First-principles data

LuAgP<sub>2</sub>S<sub>6</sub> (space group P-31c, no. 163) | r2SCAN+rVV10 | volume 21.9 Å³ per atom
LaPd6Pt6 (space group Immm) | DFT (r2SCAN) | resistivity times mean free path along worst axis 13.5 ×10⁻¹⁶ Ω m²
La2Au3Al6 (space group P-62m) | DFT (r2SCAN) | states at the Fermi level 0.57 per eV per atom
BeSnP2 (space group P-4m2), temperature: 300, grain: 20, mass of: Be, mass: 65.4 | Boltzmann equation in r2SCAN, with Be's mass set to 65.4 | mean lattice thermal conductivity at 300 K by the Boltzmann equation in r2SCAN, with one element's mass changed 40.25 W/(m K) | lattice thermal conductivity in its best direction at 300 K by the Boltzmann equation in r2SCAN, with one element's mass changed 43.26 W/(m K) | lattice thermal conductivity in its worst direction at 300 K by the Boltzmann equation in r2SCAN, with one element's mass changed 34.23 W/(m K) | ratio of the best direction's lattice thermal conductivity to the worst's at 300 K by the Boltzmann equation in r2SCAN, with one element's mass changed 1.26 | mean lattice thermal conductivity with one isotope of each element at 300 K by the Boltzmann equation in r2SCAN, with one element's mass changed 45.40 W/(m K) | mean width of the phonons, as a share of their frequency, at 300 K by the Boltzmann equation in r2SCAN, with one element's mass changed 0.71 %
LaSc2Pd3 (space group P4/mmm) | DFT (r2SCAN) | absorption of a small sphere in water (400 to 700 nm) 26 μm²/μm³ | absorption of a small sphere in water (700 to 1350 nm) 6.1 μm²/μm³
SrAg<sub>4</sub>Au (space group F-43m, no. 216) | DFT (r2SCAN) | states at Fermi level with spin-orbit coupling 0.38 per eV per atom
Pb2P2Se6 (space group P21/c) | r2SCAN+rVV10 | nearest neighbours (P–Se) 2.19 Å | nearest neighbours (Pb–Se) 3.10 Å
zircon-type TmVO<sub>4</sub>, electrons as charge carriers | hybrid DFT (HSE06) | Seebeck coefficient at 600 K (doping 1e+18 per cm³) -601 μV/K | Seebeck coefficient at 600 K (doping 1e+19 per cm³) -404 μV/K | Seebeck coefficient at 600 K (doping 1e+20 per cm³) -213 μV/K | Seebeck coefficient at 600 K (doping 1e+21 per cm³) -71 μV/K